Simulation summary

We ran r2SCAN meta-GGA on recoil-free γ-ray resonance absorption by iridium-193 in Sr₂NiIrAl₄ (Amm2) and found that its iridium isomer shift referenced to metallic iridium is 1.16 mm/s.
When KrF₃ (P2₁/c) is calculated with rSCAN (remark: doubtful: it includes the strain energy of another functional's geometry), the formation energy is 0.04 eV per atom.
We ran r2SCAN meta-GGA on Sc6IrO12 (R-3) and found that its theoretical smallest direct band-gap energy Eg,dir is 0.96 eV and its theoretical band gap with SOC is 0.77 eV.
We ran r2SCAN meta-GGA on FePdPt₄P (P4/mmm) and found that its modulus of rigidity is 77.9 GPa, its tensile modulus is 210 GPa, its Poisson's ratio is 0.35, its density ρ is 15.5 g/cm3, its incompressibility K is 230 GPa and its elastic anisotropy (universal index) is 0.61.
When YAu4ZnAl2 (R-3m) is calculated with r2SCAN meta-GGA, the principal EFG component Vzz at the Y site is 0.74 ×10²¹ V/m², the EFG asymmetry parameter η at the Y site is 0.00, the principal EFG component Vzz at the Zn site is 1.95 ×10²¹ V/m², the EFG asymmetry parameter η at the Zn site is 0.00, the modulus of the zinc nuclear quadrupole coupling e²Qq/h is 5.74 MHz and the highest NQR transition frequency for Zn is 1.72 MHz.
When CaAgZnSi2 (I-4m2) is calculated with HISS, the theoretical band-gap energy is 0.00 eV.
When Cu as a dilute alloying solute in SrRh₂Ga₂ (Fddd) is calculated with r2SCAN meta-GGA (remark: it replaces Rh), the solution energy referenced to the solute chemical potential at saturation is 0.55 eV and the ΔV is -1.0 Å³ per solute atom.
When CsDyCdSe₃ (Cmcm) is calculated with r²SCAN+rVV10, the K/G is 1.51, the longitudinal sound velocity is 3.01 km s⁻¹, the transverse sound velocity is 1.79 km s⁻¹, the mean sound speed is 1.98 km s⁻¹, the θD is 188 K and the κL,min is 0.37 W/m-K.
We ran r²SCAN shifted to the HSE06 gap + SOC on RbBi3O4Cl2 (Amm2) and found that its threshold energy for direct absorption of 1 per micrometer is 3.39 eV, its theoretical absorption edge offset above Eg is 0.20 eV, its threshold energy for direct absorption of 10 per micrometer is 4.11 eV, its α_direct at λ = 589 nm is 0.00 per μm and its ideal PCE at 0.5 μm absorber thickness (direct transitions only) is 1.5 %.
We ran r²SCAN+rVV10 on CoHf₂Se₆ (P3̄m1) (remark: the magnetic order is undecided) and found that its total magnetic moment per atom is 0.06 μB/atom.
When Pd₇ZnP₂ (I4/mmm) is calculated with r2SCAN meta-GGA, the bulk modulus is 172 GPa.
When Cu3VO6 (Cmc21) is calculated with r²SCAN and HSE06, the max. longitudinal piezo coefficient e is 0.19 C/m2, the maximum longitudinal piezoelectric coefficient d33* is 3.8 pC/N, the largest shear piezoelectric strain coefficient is 7.6 pC/N, the magnitude of the hydrostatic piezoelectric strain constant is 0.8 pC/N, the longitudinal g_max is 33.4 mV m/N and the maximum piezoelectric coupling k² for the thickness mode is 0.3 %.
When Li₂RuCdH₆ (Cm) is calculated with r2SCAN meta-GGA, the convex hull distance ΔE_hull is 15 meV/atom, the E_coh is 2.73 eV per atom and the density ρ is 2.89 g/cm3.
When Tl₂MnF₅ (P4/mmm) is calculated with r²SCAN+U, the convex hull distance ΔE_hull is 7 meV/atom, the density ρ is 6.19 g/cm3 and the formation energy with SOC is -2.351 eV per atom.
When InHfIrO6 (P42nm) is calculated with r2SCAN meta-GGA, the formation energy is -2.03 eV per atom.
We ran r²SCAN shifted to the HSE06 gap on RbCdAsO4 (P21/m) and found that its 589 nm index of refraction with vibration direction nearly normal to (001) is 1.71, its refractive index for 589 nm light polarised parallel to the b-axis is 1.71 and its principal refractive index at 589 nm (8° from a) is 1.76.